Simulation summary

- Mg2Ga2Se5 (space group No. 164): r²SCAN + SOC (remark: The undoped crystal's own electrons and holes change the coefficient by 10 μV/K or more up to 10¹⁸ per cm³ at 900 K, and the second set's often at heavier doping and lower temperature too. Those values hang on the gap, and on giving electrons and holes the same relaxation time. r2SCAN usually makes a gap too narrow. HSE06 gives these bands a gap of 1.24 eV) intrinsic electrical conductivity in the a direction divided by the relaxation time at 600 K 0.0016 ×10¹⁸ per Ω m s, intrinsic electrical conductivity in the a direction divided by the relaxation time at 900 K 0.043 ×10¹⁸ per Ω m s, relaxation-time-normalized electrical conductivity of the undoped crystal parallel to the c axis at 600 K 0.00067 ×10¹⁸ per Ω m s, relaxation-time-normalized electrical conductivity of the undoped crystal parallel to the c axis at 900 K 0.016 ×10¹⁸ per Ω m s
- Mg2Ga5 (space group No. 12): DFT (r2SCAN) partial DOS of Ga 4s states at EF per eV and Ga atom 0.12, partial DOS of Ga 4p states at EF per eV and Ga atom 0.28